Simulation summary

Compound, Space group, System, Theory, Remark, me* [mₑ]
CdSbO2F, P21/m, "+2% uniaxial strain along [010], other dimensions held", r2SCAN+D3(BJ), -, 1.27
SbPO2Cl6, P21/c, -, r2SCAN+rVV10, -, 2.20
trigonal Ba2CdO2Te2Zn, P3m1, -, r2SCAN+rVV10, -, 0.22
orthorhombic AlMgNO, Pca21, -, r²SCAN, -, 0.34
KTl2Zn2F7, I4/mmm, -, r²SCAN, -, 0.75
Mg3Zn5S6Te2, P3m1, -, r2SCAN+rVV10+SOC, -, 0.23
CsRbF2, P4/mmm, -, LDA, -, 0.49
monoclinic C6H2I4, P21/c, -, LDA, doubtful, 1.06
monoclinic As3Be2Ge2P, C2, -, r2SCAN+rVV10, -, 0.32
trigonal cesium rubidium potassium arsenide Cs3Rb2KAs2, P3m1, -, r2SCAN+rVV10, -, 0.20
monoclinic PtSbSi, P21/c, -, r²SCAN, -, 0.37
hexagonal GeMgS2, P63mc, -, r2SCAN+rVV10+SOC, -, 0.41